{"compound": "Au1 Bi1 Sb2", "space_group": "C2/m", "method": "r²SCAN+rVV10", "maximum ρλ over the transport axes [×10⁻¹⁶ Ω m²]": 15.1}